Calculated properties

r2SCAN with HSE06 band edges gives a Li atom occupying a Sr lattice site (LiSr) in Sr2Ge3O8 in C2/m (under the most favorable growth conditions for the defect) a defect formation energy at mid-gap of 0.44 eV.